Computed values

r2SCAN on a learned potential's paths predicts that Pd vacancy (Va(Pd)) diffusion in La2Pd4GaSn in P-3m1 (path: the easiest) has a migration barrier of 1.04 eV. RPA+ on r2SCAN's orbitals predicts that O vacancy (Va(O)) diffusion in β-Ga2O3 (charge state +2) (remark: not checked against measurements) has a migration barrier (one hop, over the third shortest distance, 2.81 Å) of 2.02 eV. HSE gives Mn migration by the interstitial mechanism in In2O3 in Ia-3 (bixbyite, charge +2, unpaired electrons: 5) a migration barrier (in all three dimensions) of 0.78 eV. RPA+ on HSE06's orbitals gives interstitial Ge (Ge(i)) diffusion in Si (charge state 0) a migration barrier (in all three dimensions) of 0.52 eV.